Calculated properties

monoclinic NbLi5O4 (P21/m, #11) / r²SCAN / unit cell volume: 708.0 Å³ / number of formula units Z: 8 / volume per atom: 8.850 Å³
monoclinic V2Ta2C3 (C2/m, #12) / PET-OMAD-S (machine-learned potential) / cell volume V: 154.8 Å³ / number of formula units Z: 2
WMoS4 (P-6m2) / rev-vdW-DF2 / unit cell volume: 107.5 Å³ / number of formula units Z: 1
tetragonal Cu2Pt (I4/mmm, #139) / GGA-PBE / cell volume V (6 atoms): 79.32 Å³ / volume per atom: 13.22 Å³
ZnSe / LDA / conventional cell volume: 174.6 Å³ / number of formula units Z: 4
SeO3Cl2 (Cm) / r2SCAN+D4 / unit cell volume (12 atoms): 281.3 Å³ / volume per atom: 23.44 Å³
monoclinic Ac2BiLiI6 (Cm, #8) / r2SCAN+D4 / cell volume (40 atoms): 1642 Å³
orthorhombic MoO5P (Fdd2, #43) / r2SCAN+U / cell volume: 1416 Å³ / number of atoms in the cell: 112
cubic TaC / PET-OMAD-S (machine-learned potential) / unit cell volume (Z = 4): 87.53 Å³
chalcopyrite GaAgTe2 / B1WC / conventional cell volume (16 atoms): 473.0 Å³
rhombohedral AlAuO2 (R3m, #160) / MACE-MPA-0 (machine-learned potential) (remark: doubtful: it relaxed to a cell whose proportions differ from the given one's by over 8%) / conventional cell volume (hexagonal axes): 163.0 Å³ / number of formula units Z: 3
rhombohedral Cu3TeS3Br (R3m, #160) / r²SCAN / unit-cell volume (hexagonal axes, Z = 3): 494.9 Å³ / volume per atom: 20.62 Å³
Sc5Se5S2 (C2/m) / r2SCAN+rVV10 / unit cell volume (24 atoms): 505.9 Å³
orthorhombic InV5B2 (Immm, #71) / r²SCAN / volume of the conventional unit cell: 205.3 Å³ / number of formula units Z: 2
trigonal Na2RuO6H6 (P-3, #147) / r2SCAN+rVV10 / unit cell volume (Z = 1): 131.7 Å³
tetragonal Fe2BaAs2 (I4/mmm, #139) / r²SCAN / conventional cell volume: 215.3 Å³ / number of formula units Z: 2
rhombohedral Sc3S2 (R-3c, #167) / SevenNet-0 (machine-learned potential) / cell volume V (hexagonal axes): 608.0 Å³ / number of formula units Z: 6
hexagonal ZrTaSe2 (P-6m2, #187) / GGA-PBE / volume of the conventional unit cell: 87.28 Å³ / number of formula units Z: 1
BeZnS2 (Pmc21) / HSE / volume of the conventional unit cell (8 atoms): 135.6 Å³ / volume per atom: 16.95 Å³
monoclinic BiBa5PO2 (Cm, #8) / GGA-PBEsol / unit cell volume: 570.0 Å³ / number of formula units Z: 2
SnNiZr half-Heusler / r²SCAN / volume of the unit cell: 228.6 Å³ / number of atoms in the cell: 12
zinc-blende GaAs (F-43m) / PBE+rVV10L / volume of the unit cell: 187.4 Å³ / number of atoms in the cell: 8 / volume per atom: 23.43 Å³
tetragonal FeSr3O4Cl (P4/nmm, #129) / r²SCAN / unit cell volume (Z = 2): 293.6 Å³
Zr5Al2C3 (R-3m) / r²SCAN / cell volume (hexagonal axes, 30 atoms): 496.7 Å³
BiSb3S3Te3 (Cm) / PBE+D3(BJ) / unit cell volume: 556.7 Å³ / number of atoms in the cell: 20
Heusler Co2FeGe / SevenNet-0 (machine-learned potential) / conventional cell volume (16 atoms): 188.5 Å³
tetragonal NaSbTe2 (P4mm, #99) / GGA-PBEsol / volume of the conventional unit cell (Z = 1): 122.6 Å³
Heusler InAg2La / r²SCAN / volume of the unit cell (Z = 4): 373.4 Å³
monoclinic C18H14O2N4 (C2/c, #15) / r2SCAN+D4 / unit cell volume (Z = 4): 1458 Å³ / volume per atom: 9.590 Å³
hexagonal Hf2PTe (P63/mmc, #194) / r²SCAN / volume of the unit cell (Z = 2): 167.0 Å³ / volume per atom: 20.88 Å³
hexagonal Al2CuAg (P-6m2, #187) / r2SCAN+rVV10 / cell volume V (Z = 1): 58.89 Å³
monoclinic Cd4S2SeTe (Cm, #8) / r²SCAN / volume of the unit cell: 456.4 Å³ / number of formula units Z: 2